DFT results

1. ZrPt7Si2 (I4/mmm): r²SCAN ε′(633 nm) 14, imaginary part of the dielectric constant at a wavelength of 633 nm 31
2. CsHoCdTe3 (Cmcm), Mn replacing Ho: r2SCAN+rVV10 with HSE06 band edges spectral width of the emission at T = 300 K (e⁻ capture, initial q = 0) 0.37 eV